Calculated properties

Q: What does DFT-PBEsol give for Hf2NbVN4 (Cm)?
A: The cell volume (16 atoms) is 170.2 Å³.

Task: estimate the DFT-HSE06 result for InMnVBr6 (P312, no. 149).
Answer: cell volume (Z = 1) 257.0 Å³